Calculated properties

Ti2TcOs (space group #225) by r²SCAN -> theoretical band gap 0.00 eV
NiRh6Ga5 (space group Immm) by r²SCAN -> volume 13.3 Å³/atom
Mg3InGaO6 (space group #160) by r²SCAN (remark: signs depend on the cell's orientation) -> second-harmonic coefficient (d33) -0.67 pm/V, second-harmonic coefficient (d22) -0.20 pm/V, second-harmonic coefficient (d31) 0.09 pm/V
K3PrDy2O6 (space group C2/m) by r²SCAN -> nearest neighbours (Dy–O) 2.31 Å, nearest neighbours (Pr–O) 2.42 Å, nearest neighbours (K–O) 2.74 Å
HgFeCl2 (space group #12) by HSE06 -> theoretical band gap 0.81 eV
Cu2AuAl (space group #123) by PET-OMAD-S (machine-learned potential) -> lowest optical phonon at the zone centre (negative if imaginary) 130.1 cm⁻¹
Mo4RuOsSi2 (space group #99) by PBEsol -> bulk modulus 262 GPa
Sr2YAlS5 (space group #36), at 300 K by r²SCAN -> frequency below which heat is carried in 100 nm grains (50%) 69 cm-1, frequency below which heat is carried in 100 nm grains (90%) 208 cm-1
Cr2ZrTaO8 (space group #65) by r2SCAN+U -> plasma frequency 1.60 eV, rms Fermi velocity 2.05 ×10⁵ m/s, resistivity times mean free path 41.2 ×10⁻¹⁶ Ω m², lowest plasma frequency 1.47 eV, highest plasma frequency 1.75 eV, resistivity times mean free path along best axis 34.0 ×10⁻¹⁶ Ω m²
Ca2Al3O5(OH)3 (space group Cmce) by r²SCAN -> energy above hull 0.0 meV/atom, cohesive energy 5.52 eV/atom, density 2.76 g/cm³ [expt.: density 2.74 g/cm³ (single crystal, X-ray density, X-ray diffraction)]
monoclinic hafnia (space group #14), aluminum–hydrogen complex (Al_{Hf}–H_{i}) by HSE06 (remark: shallow levels aren't counted) -> highest stable charge 1 e, lowest stable charge -2 e
LaPdCuGe2 (space group #129) by r²SCAN (remark: metallic, and in good metals electrons carry most of the heat) -> bulk over shear modulus 2.43, longitudinal sound speed 4.59 km/s, transverse sound speed 2.37 km/s, mean sound speed 2.65 km/s, Debye temperature 296 K, minimum lattice thermal conductivity 0.73 W/(m K)